First-principles data

orthorhombic FeAlO3
functional: r2SCAN+U
switching energy barrier ΔE (upper limit): 185 meV/atom
intrinsic coercive field Ec (upper bound): 313 MV/cm
excess energy of the non-polar reference phase over the polar crystal: 178 meV/atom

triclinic AgAu2Al2 (P-1, #2)
functional: DFT (r2SCAN)
shear modulus G: 37.5 GPa
Young's modulus E: 101 GPa
Poisson coefficient: 0.35
mass density: 10.9 g/cm³
bulk modulus B: 106 GPa
universal anisotropy factor AU: 0.89

trigonal CaZn2F6 (P-31m, #162), at T = 300 K
functional: DFT (r2SCAN)
ω at 50% κph accumulation (100 nm grains): 77 1/cm
ω at 90% κph accumulation (100 nm grains): 215 1/cm

tetragonal PdPt2Cu9 (P4/mmm, #123)
functional: DFT (r2SCAN)
number of electrons in occupied 4d states per Pd atom: 9.5
occupied Pd 4d band center relative to the Fermi level: -2.95 eV
number of electrons in occupied 5d states per Pt atom: 9.3
occupied Pt 5d band center relative to the Fermi level: -3.15 eV
number of electrons in occupied 3d states per Cu atom: 9.8
occupied Cu 3d band center relative to the Fermi level: -2.49 eV

monoclinic Ca2Pd2Al (C2/c, #15), (001) slab, top layer half a layer of Al, then Ca
functional: DFT (r2SCAN)
WF: 3.09 eV

monoclinic BaTi(PO4)2 (C2/m, #12), hole transport
functional: r2SCAN with spin–orbit coupling
largest ratio of power factor to scattering time at 300 K: 14 ×10¹⁰ W/(m K² s)
largest ratio of power factor to scattering time at 600 K: 26 ×10¹⁰ W/(m K² s)
largest ratio of power factor to scattering time at 900 K: 32 ×10¹⁰ W/(m K² s)

monoclinic Cu2In2Te3S (C2, #5), Sn on the In site (Sn_In)
functional: r2SCAN+rVV10 with HSE06 band edges
no. of unpaired e⁻ (charge +1): 0.00
no. of unpaired e⁻ (charge 0): 1
no. of unpaired e⁻ (charge -1): 0.00

Pd2AsTe, (11-20)-oriented film, approximately 8 Å thick
functional: HSE12s
density of states within about 0.2 eV of the Fermi energy: 0.358 states/eV per atom